Computed values

KThPt<sub>2</sub> (space group Pmmn) / DFT-r2SCAN / unit cell volume (Z = 2) 215.8 Å³
SrBiAgSe<sub>3</sub> (space group Cmcm) / DFT-HSE06 / conventional cell volume 635.7 Å³ / number of atoms in the cell 24
CaHf2Pb2 (space group P4/nmm) / DFT-PBEsol / unit-cell volume (10 atoms) 274.2 Å³ / volume per atom 27.42 Å³
Sr<sub>2</sub>AlO<sub>3</sub>H (space group I4mm) / DFT-r2SCAN / unit cell volume 181.0 Å³ / number of formula units Z 2
BaLiSn (space group P6<sub>3</sub>/mmc) / DFT-HSE06 / volume of the unit cell 197.8 Å³ / number of formula units Z 2
V (space group Im-3m) / PET-MAD-S 1.6 (machine-learned potential) / unit cell volume (2 atoms) 26.94 Å³ / volume per atom 13.47 Å³
Sn<sub>2</sub>SbTe (space group R3m) / r²SCAN+rVV10 / unit cell volume (hexagonal axes) 741.6 Å³ / number of formula units Z 6
Na3MnOS3 (space group Cmc21) / DFT-r2SCAN / unit cell volume 661.1 Å³ / number of formula units Z 4